## HfNi$_{4}$P$_{2}$ (P4$_{2}$/mnm, tetragonal), Cu in dilute solid solution
r²SCAN results
remark: it replaces Ni; with a chemical potential of -0.34 eV for the replaced atom
solution energy referenced to the solute's elemental chemical potential: 0.25 eV